With r²SCAN, we obtain for Ni9Rh2Cu in P4/mmm an energy above hull of 21 meV/atom, a cohesive energy of 4.70 eV/atom, a states at Fermi level of 0.94 per eV per atom, an unenhanced Sommerfeld coefficient of 26.5 mJ/(mol K²) and a density of 9.80 g/cm³.
Calculations on Pt2AuZn5 in I4/mmm with r²SCAN yield an energy above hull of 82 meV/atom, a cohesive energy of 3.13 eV/atom, a states at Fermi level of 0.29 per eV per atom, an unenhanced Sommerfeld coefficient of 5.44 mJ/(mol K²), a density of 12.97 g/cm³ and a formation energy with spin-orbit coupling of -0.344 eV/atom.
Calculations on Mg2Pt3O8 in C2/m with r²SCAN yield an isochoric heat capacity (50 K) of 27 J/(mol K), an isochoric heat capacity (100 K) of 78 J/(mol K), an isochoric heat capacity (200 K) of 174 J/(mol K), an isochoric heat capacity (298 K) of 234 J/(mol K), an isochoric heat capacity (600 K) of 296 J/(mol K) and an isochoric heat capacity (1000 K) of 313 J/(mol K).
Calculations on ScMg4Au5 in P4/mmm with r²SCAN yield an energy above hull of 11 meV/atom, a cohesive energy of 3.47 eV/atom, a states at Fermi level of 0.35 per eV per atom, an unenhanced Sommerfeld coefficient of 8.2 mJ/(mol K²), a density of 10.45 g/cm³ and a formation energy with spin-orbit coupling of -0.679 eV/atom.
Calculations on ScPtSi in P-6m2 with r²SCAN yield an energy above hull of 76 meV/atom, a cohesive energy of 5.99 eV/atom, a states at Fermi level of 0.34 per eV per atom, an unenhanced Sommerfeld coefficient of 2.43 mJ/(mol K²), a density of 8.91 g/cm³ and a formation energy with spin-orbit coupling of -1.187 eV/atom.
With r2SCAN+rVV10, we obtain for Cs3Cu2SnBr9 in P-3m1 an energy above hull of 30 meV/atom, a cohesive energy of 3.05 eV/atom, a states at Fermi level of 0.27 per eV per atom, an unenhanced Sommerfeld coefficient of 9.4 mJ/(mol K²), a density of 5.02 g/cm³ and a formation energy with spin-orbit coupling of -1.215 eV/atom.
Calculations on CrGeN2 in P6_3/mmc with PBEsol+DMFT yield an electronic heat capacity coefficient γ of 4.116 mJ/(mol K²).
Calculations on AgTe5 in Cm with r2SCAN+rVV10 yield an energy above hull of 114 meV/atom, a cohesive energy of 2.52 eV/atom, a states at Fermi level of 0.38 per eV per atom, an unenhanced Sommerfeld coefficient of 5.40 mJ/(mol K²), a density of 6.04 g/cm³ and a formation energy with spin-orbit coupling of 0.093 eV/atom.
Calculations on TiPtAl2 in P4/mmm (on the lattice of TiNiAl2) with PBEsol+DMFT yield an electronic heat capacity coefficient γ of 2.976 mJ/(mol K²).
With r²SCAN, we obtain for SrPd2Si in Cmcm an energy above hull of 37 meV/atom, a cohesive energy of 4.42 eV/atom, a states at Fermi level of 0.39 per eV per atom, an unenhanced Sommerfeld coefficient of 3.64 mJ/(mol K²) and a density of 6.59 g/cm³.
Calculations on LiC5 in C2/m with a learned potential, harmonic, on a structure that the potential relaxed and DFT didn't yield a ratio of the lowest phonon gap's upper edge to its lower (1 if there is no gap) by a learned potential of 1, a zero-point energy by a learned potential of 144.0 meV per atom and a vibrational entropy at 298 K by a learned potential of 48.0 J/(mol K).
With r2SCAN+rVV10, we obtain for tin monosulfide (SnS) in P2_12_12_1 an isochoric heat capacity (50 K) of 19.4 J/(mol K), an isochoric heat capacity (100 K) of 33.6 J/(mol K), an isochoric heat capacity (200 K) of 44.2 J/(mol K), an isochoric heat capacity (298 K) of 47.2 J/(mol K), an isochoric heat capacity (600 K) of 49.2 J/(mol K) and an isochoric heat capacity (1000 K) of 49.6 J/(mol K). Experimentally, SnS (Pnma) has a heat capacity of 49.3 J/(mol K) (298 K).
With r²SCAN, we obtain for Sr2Pd5Sb2 in P4/mmm an energy above hull of 100 meV/atom, a cohesive energy of 3.92 eV/atom, a states at Fermi level of 0.40 per eV per atom, an unenhanced Sommerfeld coefficient of 8.55 mJ/(mol K²), a density of 8.00 g/cm³ and a formation energy with spin-orbit coupling of -0.672 eV/atom.
With PBEsol+DMFT, we obtain for Sc3HfCo4 in Pmmm ((001) plane strained biaxially by -1.5%) an electronic heat capacity coefficient γ of 22.944 mJ/(mol K²).
With r²SCAN, we obtain for Au2NbVS4 in P-6m2 an energy above hull of 3 meV/atom, a cohesive energy of 4.61 eV/atom, a states at Fermi level of 0.03 per eV per atom, an unenhanced Sommerfeld coefficient of 0.64 mJ/(mol K²) and a density of 7.63 g/cm³.
With r²SCAN, we obtain for Sr6Au5As in Immm an energy above hull of 63 meV/atom, a cohesive energy of 3.43 eV/atom, a states at Fermi level of 0.48 per eV per atom, an unenhanced Sommerfeld coefficient of 13.7 mJ/(mol K²), a density of 7.92 g/cm³ and a formation energy with spin-orbit coupling of -0.858 eV/atom.
Calculations on Mn3Pd3Au2 in Cmmm with r²SCAN yield an energy above hull of 12 meV/atom, a cohesive energy of 4.04 eV/atom, a states at Fermi level of 0.20 per eV per atom, an unenhanced Sommerfeld coefficient of 3.84 mJ/(mol K²), a density of 11.76 g/cm³ and a formation energy with spin-orbit coupling of -0.448 eV/atom.
Calculations on Nb2Ir2InSb in I-42d with r²SCAN yield an isochoric heat capacity (50 K) of 39.0 J/(mol K), an isochoric heat capacity (100 K) of 95.4 J/(mol K), an isochoric heat capacity (200 K) of 132.0 J/(mol K), an isochoric heat capacity (298 K) of 141.6 J/(mol K), an isochoric heat capacity (600 K) of 147.6 J/(mol K) and an isochoric heat capacity (1000 K) of 148.8 J/(mol K).
With a learned potential, quasi-harmonic to first order, at constant pressure, on a structure that the potential relaxed and DFT didn't, we obtain for NaNd4Ga6Al6 in Im-3m a heat capacity at constant pressure at 300 K by a learned potential of 410 J/(mol K).
With PBEsol+DMFT, we obtain for Cr6N in P-31m an electronic heat capacity coefficient γ of 24.822 mJ/(mol K²).
Calculations on Mg2Ti3 in P4/nmm with PET-MAD, harmonic, on a structure that the potential relaxed and DFT didn't yield a ratio of the lowest phonon gap's upper edge to its lower (1 if there is no gap) by a learned potential of 1, a zero-point energy by a learned potential of 37.3 meV per atom and a vibrational entropy at 298 K by a learned potential of 140.5 J/(mol K).
Calculations on Ta6PdGa in Pm-3 with PBEsol+DMFT yield an electronic heat capacity coefficient γ of 34.096 mJ/(mol K²).
Calculations on Pb2CdI6 in P-31m with r2SCAN+rVV10 yield a vibrational entropy (50 K) of 135.0 J/(mol K), a vibrational entropy (100 K) of 263.7 J/(mol K), a vibrational entropy (200 K) of 411.3 J/(mol K), a vibrational entropy (298 K) of 499.5 J/(mol K), a vibrational entropy (600 K) of 656.1 J/(mol K) and a vibrational entropy (1000 K) of 770.4 J/(mol K).
With r²SCAN, we obtain for Zr3NbC4 in R-3m an energy above hull of 7 meV/atom, a cohesive energy of 7.67 eV/atom, a states at Fermi level of 0.25 per eV per atom, an unenhanced Sommerfeld coefficient of 4.72 mJ/(mol K²) and a density of 6.85 g/cm³.